First-principles data

Crystal & Symmetry & Functional & Result & experiment \\
\hline
La$_{2}$AlGe$_{2}$ & Amm2, No. 38 & DFT-r2SCAN & density 5.97 g/cm³; energy above competing phases 20 meV/atom; cohesive energy 4.68 eV/atom; states at Fermi level 0.40 per eV per atom & - \\
defect chalcopyrite ZnGa$_{2}$Te$_{4}$ & - & DFT-HSE06 & theoretical least direct gap 1.94 eV & band gap = 1.35 eV (defect chalcopyrite, 298 K, structure uncertain) \\